MoPtAl (Cmmm) by PBEsol+DMFT → Sommerfeld coefficient 4.296 mJ/(mol K²)
Ru₃PtAl₄ (Pmmm) by PBEsol+DMFT → Sommerfeld coefficient 9.896 mJ/(mol K²)
V₂SnPt₂S₁₀ (Cm), constrained to the V₂SnPt₂Se₁₀ lattice by PBEsol+DMFT → Sommerfeld coefficient 125.33 mJ/(mol K²)
Sr₃CuIrO₆ (C2/c) by PBEsol+DMFT → Sommerfeld coefficient 57.02 mJ/(mol K²)
cubic perovskite BaNbO₃, biaxially strained by +1% in the (110) plane by PBEsol+DMFT → Sommerfeld coefficient 4.665 mJ/(mol K²)
AuSnCo₆In₄ (P3m1) by PBEsol+DMFT → Sommerfeld coefficient 38.99 mJ/(mol K²)
face-centered cubic Pd by PBEsol+DMFT → Sommerfeld coefficient 6.704 mJ/(mol K²) [experiment: Sommerfeld coefficient 9.42 mJ/(mol K²) (low-temperature calorimetry)]
Zr2CrPt (Cmmm) by PBEsol+DMFT → Sommerfeld coefficient 13.544 mJ/(mol K²)